DFT results

We ran r²SCAN+rVV10 on NaCl-type rubidium hydride and found that its rms displacement along one axis at 0 K (Rb) is 0.059 Å and its rms displacement along one axis at 0 K (H) is 0.174 Å.
When AlAu8Ge2 [Immm] is calculated with r2SCAN, the permittivity at 633 nm (ε1) is -14 and the permittivity at 633 nm (ε2) is 22.
When PuNiF6 [R-3] is calculated with HSE06, the calculated band gap is 3.6 eV.
When C14H12MnN6O6 [P21/c] is calculated with r²SCAN+rVV10, the Curie Weiss temperature is -0.85 K.